Calculated properties

Zr3NbO8 in Pmm2 was studied in SevenNet-0 (machine-learned potential), where its unit cell volume equals 139.0 Å³, its number of atoms in the cell equals 12 and its volume per atom equals 11.58 Å³. Cu3Au-type AuAg3 was studied in r2SCAN meta-GGA, where its unit cell volume equals 69.40 Å³ and its number of formula units Z equals 1. Within DFT (PBE), ZrWTe8 in P422 is found to have a unit-cell volume of 306.9 Å³ and a number of formula units Z of 1. Within r2SCAN meta-GGA, Ni10Sc8YLa in I4/mmm is found to have a unit cell volume of 659.9 Å³, a number of formula units Z of 2 and a volume per atom of 16.50 Å³. MgCu4In in F-43m was studied in DFT (PBE), where its unit cell volume (24 atoms) equals 355.2 Å³. Within r2SCAN meta-GGA, Pu3Si2 in P21/c is found to have a unit cell volume of 470.2 Å³ and a number of atoms in the cell of 20. In5P2As2Sb in I-4m2 was studied in MACE-MPA-0+D3(BJ) (machine-learned potential), where its unit cell volume equals 572.8 Å³ and its number of formula units Z equals 2. Ir2CoLuB2 in Cmmm was studied in r2SCAN meta-GGA, where its unit cell volume equals 146.2 Å³ and its number of formula units Z equals 2. Mg2SSe in R-3m was studied in MS0, where its unit cell volume (hexagonal axes) equals 227.2 Å³ and its number of formula units Z equals 3. In3YO6 in Ia-3 was studied in r2SCAN meta-GGA, where its unit cell volume equals 1087 Å³ and its number of formula units Z equals 8. Within r2SCAN meta-GGA, Tl2BiSbTe4 in C2/m is found to have a conventional cell volume (Z = 2) of 558.7 Å³. Within AM05, Cd2SSe in R-3m is found to have a unit cell volume (hexagonal axes, 12 atoms) of 254.3 Å³ and a volume per atom of 21.19 Å³. Within r2SCAN meta-GGA, Pb2TeO5 in C2/c is found to have a volume of the conventional unit cell (Z = 4) of 474.9 Å³. Within rev-vdW-DF2, Al3Ni2Pd in P4/mmm is found to have a volume of the unit cell of 76.48 Å³ and a number of atoms in the cell of 6. BiHfTi2 in P4/mmm was studied in r2SCAN meta-GGA, where its unit cell volume equals 79.98 Å³ and its number of formula units Z equals 1. GeSe in P63/mmc was studied in rev-vdW-DF2, where its conventional cell volume equals 91.80 Å³, its number of formula units Z equals 2 and its volume per atom equals 22.95 Å³. Within DFT (PBE), Ti2SiTe2 in R-3m is found to have a conventional cell volume (hexagonal axes) of 345.5 Å³ and a number of atoms in the cell of 15. wurtzite ZnTe in P63mc was studied in MACE-MPA-0+D3(BJ) (machine-learned potential), where its volume of the conventional unit cell (Z = 2) equals 114.8 Å³ and its volume per atom equals 28.70 Å³. Within PET-MAD-S 1.6 (machine-learned potential), SnSi3C4 in Cm is found to have a cell volume of 191.0 Å³ and a number of formula units Z of 2. OsSr2H6 in Fm-3m was studied in HSE06 hybrid DFT, where its unit cell volume (Z = 4) equals 440.4 Å³. Within GFN1-xTB (tight binding), AlGa3N4 in P3m1 is found to have a unit-cell volume of 102.6 Å³, a number of formula units Z of 1 and a volume per atom of 12.82 Å³. WAlCN in P3m1 was studied in r2SCAN meta-GGA, where its unit cell volume (Z = 1) equals 47.27 Å³. Within CHGNet 0.3.0 (machine-learned potential), MgZn3O4 in P3m1 is found to have a unit cell volume of 98.87 Å³ and a number of atoms in the cell of 8. Within PBE+D3(BJ), Mo4S3Se3Te2 in Pm is found to have a unit cell volume (12 atoms) of 237.5 Å³. Within r2SCAN+rVV10, Tl2IF in Pnma is found to have a volume of the conventional unit cell (16 atoms) of 471.2 Å³. CoPtCu in P3m1 was studied in EAM (force field), where its unit cell volume (Z = 1) equals 37.28 Å³. L21 FeCo2Si was studied in SevenNet-l3i5 (machine-learned potential), where its volume of the unit cell (16 atoms) equals 178.4 Å³ and its volume per atom equals 11.15 Å³. NiTiMoO6 in P2/c was studied in r2SCAN+U, where its conventional cell volume (Z = 8) equals 756.7 Å³. Ag2Au2PtPdY2 in C222 was studied in HSE06 hybrid DFT, where its volume of the conventional unit cell equals 300.5 Å³ and its number of atoms in the cell equals 16. NpHg2KBr8 in P-1 was studied in r2SCAN+rVV10, where its unit cell volume (12 atoms) equals 411.1 Å³. Sr2OI2 in Ibam was studied in r2SCAN meta-GGA, where its volume of the unit cell equals 643.2 Å³ and its number of formula units Z equals 4. Within DFT (PBEsol), Ga2STe2 in Imm2 is found to have a unit cell volume of 277.7 Å³ and a number of atoms in the cell of 10.